Computed values

Compound, Space group, Theory, Cell volume (12 atoms) [Å³]
Ta2WCN2, Amm2, DFT (PBE), 129.8